| formula | space group | system | functional | adsorption energy E_ads of O at the r2SCAN level [eV] |
|---|---|---|---|---|
| Sm₂Co₁₅Ga₂ | R-3m, #166 | (0001) facet | r²SCAN | -2.075 |